| crystal | symmetry | method | result |
|---|---|---|---|
| triclinic C11H16Cl3N5Pd | P-1, no. 2 | DFT-HSE06 | calculated direct band gap 3.91 eV; calculated E_g^SOC 3.81 eV |
| tetragonal BaHf2O7Zn2 | I4/mmm, no. 139 | DFT-HSE06 | calculated direct band gap 5.10 eV; calculated E_g^SOC 4.63 eV; calculated smallest direct gap including spin–orbit coupling (SOC) 5.02 eV |
| rhombohedral Mg3O6Se | R-3, no. 148 | DFT-HSE06 | calculated direct band gap 4.88 eV |
| rhombohedral GaNaO2 | R-3m, no. 166 | DFT-HSE06 | calculated direct band gap 5.24 eV; calculated E_g^SOC 5.03 eV |
| monoclinic Cs3NpSe6U2 | C2/m, no. 12 | DFT-HSE06 | calculated direct band gap 0.75 eV |
| monoclinic NpRb2SnTe4 | P2/m, no. 10 | DFT-HSE06 | calculated direct band gap 0.56 eV |
| orthorhombic Cm2MoN4 | Fddd, no. 70 | DFT-HSE06 | calculated direct band gap 1.87 eV; calculated E_g^SOC 1.67 eV |
| orthorhombic Bi3I2LiO4 | Amm2, no. 38 | DFT-HSE06 | calculated direct band gap 3.17 eV; calculated E_g^SOC 1.94 eV; calculated smallest direct gap including spin–orbit coupling (SOC) 2.22 eV |
| Yb2Cu2O5 | Pna21 | DFT-r2SCAN | calculated direct band gap 0.41 eV; calculated E_g^SOC 0.37 eV |
| FeP4O12 | P21 | DFT-HSE06 | calculated direct band gap 1.42 eV |
| monoclinic F2KNbO2 | P21/m, no. 11 | DFT-HSE06 | calculated direct band gap 4.37 eV; calculated E_g^SOC 4.27 eV |
| trigonal NPW | P3m1, no. 156 | DFT-HSE06 | calculated direct band gap 1.30 eV; calculated E_g^SOC 0.73 eV; calculated density 10.44 g/cm³; formation energy ΔE_cp relative to the most competing phases 6 meV atom⁻¹ |